{"compound": "La7Ga16MoO36", "space_group": "Cm", "method": "DFT-r2SCAN", "unit cell volume [Å³]": 1535, "number of atoms in the cell": 120}